Calculated properties

Within r2SCAN + spin-orbit coupling, mobile electrons in InS [#194] is found to have a maximum PF/τ at 300 K with a Seebeck coefficient of at least 100 μV/K in magnitude of 1.7 ×10¹⁰ W/(m K² s) and a maximum PF/τ at 600 K with a Seebeck coefficient of at least 100 μV/K in magnitude of 4.8 ×10¹⁰ W/(m K² s).
Mobile electrons in As2GeTe4 [#166] was studied in r2SCAN + spin-orbit coupling (remark: The undoped crystal's own electrons and holes change the coefficient by 10 μV/K or more up to 10¹⁸ per cm³ at 300 K, up to 10¹⁹ at 600 K and up to 10²⁰ at 900 K, and the second set's often at heavier doping and lower temperature too. Those values hang on the gap, and on giving electrons and holes the same relaxation time. r2SCAN usually makes a gap too narrow. HSE06 gives these bands a gap of 0.31 eV), where its maximum S²σ/τ at 300 K equals 46 ×10¹⁰ W/(m K² s).
Holes in ThCr2Si2-type As2BaZn2 was studied in r2SCAN + spin-orbit coupling (remark: The undoped crystal's own electrons and holes change the coefficient by 10 μV/K or more up to 10¹⁹ per cm³ at 300 K, up to 10²⁰ at 600 K and up to 10²⁰ at 900 K, and the second set's often at heavier doping and lower temperature too. Those values, of which some even have their sign reversed, hang on the overlap, and on giving electrons and holes the same relaxation time. r2SCAN can close a real gap. HSE06 gives these bands a gap of 0.27 eV), where its maximum S²σ/τ at 300 K equals 6.1 ×10¹⁰ W/(m K² s), its maximum S²σ/τ at 600 K equals 26 ×10¹⁰ W/(m K² s) and its maximum S²σ/τ at 900 K equals 54 ×10¹⁰ W/(m K² s).
Holes in CaN2Sn [#166] was studied in HSE06 + spin-orbit coupling, where its maximum S²σ/τ at 300 K equals 52 ×10¹⁰ W/(m K² s), its maximum S²σ/τ at 600 K equals 120 ×10¹⁰ W/(m K² s) and its maximum S²σ/τ at 900 K equals 150 ×10¹⁰ W/(m K² s).
Holes in HgTe3Zn2 [#9] was studied in HSE06 + spin-orbit coupling, where its maximum S²σ/τ at 300 K equals 5.5 ×10¹⁰ W/(m K² s), its maximum S²σ/τ at 600 K equals 15 ×10¹⁰ W/(m K² s) and its maximum S²σ/τ at 900 K equals 28 ×10¹⁰ W/(m K² s).
Electrons in cubic RbCdF3 [Pm-3m] was studied in HSE06 + spin-orbit coupling, where its maximum S²σ/τ at 300 K equals 2.8 ×10¹⁰ W/(m K² s), its maximum S²σ/τ at 600 K equals 7.8 ×10¹⁰ W/(m K² s) and its maximum S²σ/τ at 900 K equals 14 ×10¹⁰ W/(m K² s).
Mobile electrons in MoO6Sr3 [#12] was studied in r2SCAN + spin-orbit coupling, where its maximum S²σ/τ at 300 K equals 14 ×10¹⁰ W/(m K² s), its maximum S²σ/τ at 600 K equals 32 ×10¹⁰ W/(m K² s) and its maximum S²σ/τ at 900 K equals 39 ×10¹⁰ W/(m K² s).
Within r2SCAN + spin-orbit coupling, holes in AsBiSe3 [#11] (remark: The undoped crystal's own electrons and holes change the coefficient by 10 μV/K or more up to 10¹⁹ per cm³ at 600 K and up to 10²⁰ at 900 K, and the second set's often at heavier doping and lower temperature too. Those values hang on the gap, and on giving electrons and holes the same relaxation time. r2SCAN usually makes a gap too narrow. HSE06 gives these bands a gap of 0.67 eV) is found to have a maximum S²σ/τ at 300 K of 9.9 ×10¹⁰ W/(m K² s), a maximum S²σ/τ at 600 K of 24 ×10¹⁰ W/(m K² s) and a maximum S²σ/τ at 900 K of 35 ×10¹⁰ W/(m K² s).
Within r2SCAN + spin-orbit coupling, holes in B20 GaPt (remark: The undoped crystal's own electrons and holes change the coefficient by 10 μV/K or more up to 10²¹ per cm³ at 300 K, up to 10²¹ at 600 K and up to 10²¹ at 900 K, and the second set's often at heavier doping and lower temperature too. Those values hang on the overlap, and on giving electrons and holes the same relaxation time. HSE06 gives these bands no gap) is found to have a maximum S²σ/τ at 300 K of 5.4 ×10¹⁰ W/(m K² s), a maximum S²σ/τ at 600 K of 20 ×10¹⁰ W/(m K² s) and a maximum S²σ/τ at 900 K of 33 ×10¹⁰ W/(m K² s).
Within HSE06 + spin-orbit coupling, holes in orthorhombic GeN2Zn [#33] is found to have a maximum S²σ/τ at 300 K of 12 ×10¹⁰ W/(m K² s), a maximum S²σ/τ at 600 K of 35 ×10¹⁰ W/(m K² s) and a maximum S²σ/τ at 900 K of 53 ×10¹⁰ W/(m K² s).
Within HSE06 + spin-orbit coupling, mobile electrons in Cs2F6Hf [#164] is found to have a maximum S²σ/τ at 300 K of 2.8 ×10¹⁰ W/(m K² s), a maximum S²σ/τ at 600 K of 6.2 ×10¹⁰ W/(m K² s) and a maximum S²σ/τ at 900 K of 9.6 ×10¹⁰ W/(m K² s).
Within HSE06 + spin-orbit coupling, mobile electrons in C10H18CaO5 [#2] (remark: The electrons are so heavy that they may hop rather than move in bands, which the calculation assumes) is found to have a maximum S²σ/τ at 300 K of 2.5 ×10¹⁰ W/(m K² s), a maximum S²σ/τ at 600 K of 2.9 ×10¹⁰ W/(m K² s) and a maximum S²σ/τ at 900 K of 3.2 ×10¹⁰ W/(m K² s).
Holes in melilite-type Na2O7V2Zn was studied in HSE06 + spin-orbit coupling, where its maximum S²σ/τ at 300 K equals 8.1 ×10¹⁰ W/(m K² s), its maximum S²σ/τ at 600 K equals 15 ×10¹⁰ W/(m K² s) and its maximum S²σ/τ at 900 K equals 19 ×10¹⁰ W/(m K² s).
Within HSE06 + spin-orbit coupling, mobile electrons in AgAuGa2Te4 [#82] is found to have a maximum S²σ/τ at 300 K of 0.91 ×10¹⁰ W/(m K² s), a maximum S²σ/τ at 600 K of 3.4 ×10¹⁰ W/(m K² s) and a maximum S²σ/τ at 900 K of 10 ×10¹⁰ W/(m K² s).
Holes in BBaNaO3 [#12] was studied in HSE06 + spin-orbit coupling (remark: The holes are so heavy that they may hop rather than move in bands, which the calculation assumes), where its maximum S²σ/τ at 300 K equals 9.9 ×10¹⁰ W/(m K² s), its maximum S²σ/τ at 600 K equals 18 ×10¹⁰ W/(m K² s) and its maximum S²σ/τ at 900 K equals 20 ×10¹⁰ W/(m K² s).
Within r2SCAN + spin-orbit coupling, holes in CsCuS4 [#19] (remark: The holes are so heavy that they may hop rather than move in bands, which the calculation assumes) is found to have a maximum S²σ/τ at 300 K of 11 ×10¹⁰ W/(m K² s), a maximum S²σ/τ at 600 K of 16 ×10¹⁰ W/(m K² s) and a maximum S²σ/τ at 900 K of 17 ×10¹⁰ W/(m K² s).